Calculated properties

With DFT (r2SCAN), we obtain for Nb5SnTa2 (I4/mmm) a mean Bader basin volume (Ta) of 18.5 Å³, a mean Bader basin volume (Nb) of 17.6 Å³ and a mean Bader basin volume (Sn) of 22.9 Å³.

Calculations on Ag2Al7Gd3 (R-3m) with DFT (r2SCAN) yield a mean Bader basin volume (Gd) of 19.4 Å³, a mean Bader basin volume (Ag) of 24.5 Å³ and a mean Bader basin volume (Al) of 18.3 Å³.

With DFT (r2SCAN), we obtain for Ta2Cu3Ge (P63/mmc) a mean Bader basin volume (Ta) of 15.6 Å³, a mean Bader basin volume (Cu) of 12.1 Å³ and a mean Bader basin volume (Ge) of 15.2 Å³.

With r2SCAN+U+rVV10, we obtain for CrF3·2H2O (P2_1/c) a mean Bader basin volume (Cr) of 7.5 Å³, a mean Bader basin volume (O) of 15.3 Å³, a mean Bader basin volume (H) of 1.4 Å³ and a mean Bader basin volume (F) of 13.8 Å³.

Calculations on Rh14IrCu (Amm2) with DFT (r2SCAN) yield a mean Bader basin volume (Rh) of 13.8 Å³, a mean Bader basin volume (Ir) of 15.6 Å³ and a mean Bader basin volume (Cu) of 10.2 Å³.

Calculations on HfPd2 (Cmcm) with DFT (r2SCAN) yield a mean Bader basin volume (Hf) of 13.0 Å³ and a mean Bader basin volume (Pd) of 18.6 Å³.

Calculations on YZr2 (Cmcm) with DFT (r2SCAN) yield a mean Bader basin volume (Y) of 19.8 Å³ and a mean Bader basin volume (Zr) of 29.4 Å³.

Calculations on InLa2OSc (P4/mmm) with DFT (r2SCAN) yield a mean Bader basin volume (La) of 25.1 Å³, a mean Bader basin volume (Sc) of 16.6 Å³, a mean Bader basin volume (In) of 39.1 Å³ and a mean Bader basin volume (O) of 13.0 Å³.

Calculations on AsP3Sc8Se4 (R-3m) with DFT (r2SCAN) yield a mean Bader basin volume (Sc) of 11.0 Å³, a mean Bader basin volume (As) of 29.0 Å³, a mean Bader basin volume (P) of 27.6 Å³ and a mean Bader basin volume (Se) of 29.4 Å³.

With DFT (r2SCAN), we obtain for Mg3Ag4Zn2 (C2/m) a mean Bader basin volume (Mg) of 6.3 Å³, a mean Bader basin volume (Ag) of 24.6 Å³ and a mean Bader basin volume (Zn) of 17.8 Å³.

With r2SCAN+rVV10, we obtain for AsCs5P4S12 (P4_2/m) a mean Bader basin volume (Cs) of 37.4 Å³, a mean Bader basin volume (As) of 15.7 Å³, a mean Bader basin volume (P) of 10.7 Å³ and a mean Bader basin volume (S) of 32.6 Å³.

Calculations on HfZn12 (I4/mmm) with DFT (r2SCAN) yield a mean Bader basin volume (Hf) of 16.7 Å³ and a mean Bader basin volume (Zn) of 14.3 Å³.

Calculations on Au4Mg5 (P6_3/mcm) with DFT (r2SCAN) yield a mean Bader basin volume (Mg) of 6.1 Å³ and a mean Bader basin volume (Au) of 33.4 Å³.

Calculations on AsCrFeO3Sr2 (P4/nmm) with DFT (r2SCAN) yield a mean Bader basin volume (Sr) of 16.5 Å³, a mean Bader basin volume (Fe) of 13.1 Å³, a mean Bader basin volume (Cr) of 8.5 Å³, a mean Bader basin volume (As) of 26.4 Å³ and a mean Bader basin volume (O) of 13.7 Å³.

Calculations on CaO21P6Ta2 (C2/m) with DFT (r2SCAN) yield a mean Bader basin volume (Ca) of 12.1 Å³, a mean Bader basin volume (Ta) of 9.1 Å³, a mean Bader basin volume (P) of 2.8 Å³ and a mean Bader basin volume (O) of 17.2 Å³.

With DFT (r2SCAN), we obtain for BiCu5Sc12 (Immm) a mean Bader basin volume (Sc) of 16.0 Å³, a mean Bader basin volume (Cu) of 27.9 Å³ and a mean Bader basin volume (Bi) of 43.6 Å³.